cubic ThAg₂Hg in Fm-3m, cubic; PBEsol; net magnetic moment μ 0.00 μB/atom
trigonal Na₂ThF₆ in P-3, trigonal; r2SCAN; net magnetic moment μ 0.00 μB/atom
LiSrBiSe3 in Imm2; r2SCAN+rVV10; net magnetic moment μ 0.00 μB/atom
tetragonal LiTcAs in P4/nmm, tetragonal; r2SCAN (remark: the magnetic order is undecided); net magnetic moment μ 0.24 μB/atom
monoclinic SrV₃S₆ in C2/m, monoclinic; r2SCAN; net magnetic moment μ 0.50 μB/atom
tetragonal NpZn₂Si₂ in I4/mmm, tetragonal; PBE; net magnetic moment μ 0.00 μB/atom
orthorhombic Sn₂PN₃ in Cmc2₁, orthorhombic; r2SCAN; net magnetic moment μ 0.00 μB/atom
tetragonal LiMnS₂ in I4₁/amd, tetragonal; r2SCAN; net magnetic moment μ 1.00 μB/atom
trigonal LiBiTe₂ in P-3m1, trigonal; rev-vdW-DF2; net magnetic moment μ 0.00 μB/atom
orthorhombic BaLuO₂Cl in Cmcm, orthorhombic; HSE06; net magnetic moment μ 0.00 μB/atom
monoclinic Sr₂SiO₄ in C2/m, monoclinic; PBE; net magnetic moment μ 0.00 μB/atom
rhombohedral RhCo in R-3m, rhombohedral; PBE+rVV10L; net magnetic moment μ 1.12 μB/atom
tetragonal MnSb₂O₄ in P4₂/mbc, tetragonal; r2SCAN; net magnetic moment μ 0.00 μB/atom
Sr3NiInO6 in R-3c; r2SCAN (remark: the magnetic order is undecided); net magnetic moment μ 0.09 μB/atom
rhombohedral MnVSe₂ in R3m, rhombohedral; r2SCAN; net magnetic moment μ 0.00 μB/atom
ilmenite-type MgGeO3 in R-3; r2SCANh; net magnetic moment μ 0.00 μB/atom
monoclinic Rb₄Zr₆SbTe₁₁ in Pm, monoclinic; r2SCAN; net magnetic moment μ 0.00 μB/atom
triclinic MnTi₃O₆ in P1, triclinic; r2SCAN+U; net magnetic moment μ 0.30 μB/atom
inverse perovskite Ce₃InN; PBE; net magnetic moment μ 0.48 μB/atom
chalcopyrite GaAs₀.₅P₀.₅; r2SCANh; net magnetic moment μ 0.00 μB/atom
rhombohedral NbVF₇ in R3, rhombohedral; r2SCAN+U; net magnetic moment μ 0.33 μB/atom
monoclinic PtI₃ in C2/c, monoclinic; r2SCAN+rVV10; net magnetic moment μ 0.00 μB/atom
tetragonal KInTe₂ in I-42d, tetragonal; PBE; net magnetic moment μ 0.00 μB/atom
rhombohedral Pb₂Pt₅O₁₂ in R-3, rhombohedral; r2SCAN+rVV10; net magnetic moment μ 0.00 μB/atom